DFT results

At the r2SCAN+U level, Na2CeVF8 (space group P2/m, No. 10) shows a calculated band gap of 0.77 eV.
According to r2SCAN+rVV10, a MoP(10-10) (P-6m2)/ZrO2(001) (P4_2/nmc) junction (remark: this method failed a lab check: work of separation) has a work of separation of 0.78 J/m².
At the r2SCAN+rVV10 level, ScP2S6 (space group R3, No. 146) (temperature: 600 K) shows a frequency below which heat is carried in 100 nm grains (50%) of 46 cm-1 and a frequency below which heat is carried in 100 nm grains (90%) of 98 cm-1.
At the DFT-r2SCAN level, bcc Cr shows a states at the Fermi level of 0.10 per eV per atom.